Computed values

crystal; symmetry; system; theory; remark; result
AlRhO₃; P6₃/mmc, no. 194; n-type conduction; HSE06 with spin–orbit coupling; -; "Seebeck coefficient S at T = 900 K and doping concentration 1e+18 cm⁻³ -811 μV/K; Seebeck coefficient S at T = 900 K and doping concentration 1e+19 cm⁻³ -613 μV/K; Seebeck coefficient S at T = 900 K and doping concentration 1e+20 cm⁻³ -415 μV/K; Seebeck coefficient S at T = 900 K and doping concentration 1e+21 cm⁻³ -222 μV/K"
Mg₅Sn₃(CN₂)₂N₆; R3̄m, no. 166; -; r²SCAN; without LO-TO splitting; top zone-centre optical mode 2300 cm^-1
Ba₂CaAl; P4mm, no. 99; -; PBEsol+D3(BJ); -; mean atomic volume 37.5 Å³/atom
ZrTi₂O; Cmmm, no. 65; -; r²SCAN; -; resistivity × MFP, worst axis 23.0 ×10⁻¹⁶ Ω m²
RhPt₈Pd₂; C2/m, no. 12; (001)-oriented surface, t_film = 5.9 Å; r²SCAN+D3(BJ)-ATM; -; D(E) averaged from about 0.2 eV below to about 0.2 eV above EF 1.502 states/eV per atom
LaRhO₃(110) with a TaO₂(100) overlayer; -; -; r²SCAN+rVV10 with HSE06 band edges; this method failed a lab check: a barrier's change between two metals on one substrate; "electron injection barrier 1.06 eV; hole injection barrier 1.08 eV"
Ga₂Al; C2/m, no. 12; -; r²SCAN; -; "real part ε1 of the complex permittivity for 633 nm light -42; imaginary dielectric function ε2(633 nm) 30"
CaMg₅Sn₆; C2/m, no. 12; (010)-oriented surface, t_film = 14.3 Å; rev-vdW-DF2; -; D(E) averaged from about 0.2 eV below to about 0.2 eV above EF 0.421 states/eV per atom
YPu₂F₈; C2/m, no. 12; -; r²SCAN+U; -; "number of 4d electrons per yttrium atom in filled states 0.9; mean energy of the filled yttrium 4d states measured from the Fermi level -8.48 eV; number of 6d electrons per plutonium atom in filled states 0.8; mean energy of the filled plutonium 6d states measured from the Fermi level -8.43 eV; number of 5f electrons per plutonium atom in filled states 5.6; mean energy of the filled plutonium 5f states measured from the Fermi level -1.41 eV"
double perovskite Ba₂ZnOsO₆; -; -; r²SCAN; -; magnetic moment 0.20 Bohr magnetons per atom
Mg₃Pd; Pnma, no. 62; -; r²SCAN; -; "ε2 at 0.5 eV excluding the intraband (Drude) term 112; ε2 at 0.75 eV excluding the intraband (Drude) term 58; ε2 at 1 eV excluding the intraband (Drude) term 44; ε2 at 1.25 eV excluding the intraband (Drude) term 28; ε2 at 1.5 eV excluding the intraband (Drude) term 19; ε2 at 2 eV excluding the intraband (Drude) term 9.3"
Ti₃MnRh₄; P4/mmm, no. 123; -; r²SCAN; -; magnetic moment 0.00 Bohr magnetons per atom
monoclinic ZrO2; P21/c; F on O's site next to a vacancy of Zr; HSE; "the host may rearrange around F_O–v_Zr(0); F_O–v_Zr can rearrange into a lower defect; the host may rearrange around v_Zr(0); v_Zr can rearrange into a lower defect"; binding energy (> 0 is attractive) for neutral defects 4.05 eV
BaTc2F11; I4/mcm; -; r²SCAN; -; "formation energy relative to the convex hull 17 meV per atom; cohesion energy 4.52 eV atom⁻¹; density 3.79 g/cm^3"
ordered SiTe₁.₅S₀.₅; Cm, no. 8; positive charge carriers (holes); r²SCAN with spin–orbit coupling; The undoped crystal's own electrons and holes change the coefficient by 10 μV/K or more up to 10¹⁹ per cm³ at 900 K, and the second set's often at heavier doping and lower temperature too. Those values hang on the gap, and on giving electrons and holes the same relaxation time. r2SCAN usually makes a gap too narrow. HSE06 gives these bands a gap of 1.38 eV; "Seebeck coefficient S at T = 300 K and doping concentration 1e+18 cm⁻³ 607 μV/K; Seebeck coefficient S at T = 300 K and doping concentration 1e+19 cm⁻³ 410 μV/K; Seebeck coefficient S at T = 300 K and doping concentration 1e+20 cm⁻³ 225 μV/K; Seebeck coefficient S at T = 300 K and doping concentration 1e+21 cm⁻³ 78 μV/K"
TiSi₂(001) (Cmcm)/SrZnF₄(101); -; -; r²SCAN+rVV10; this method failed a lab check: work of separation; ideal work of separation 1.15 J/m²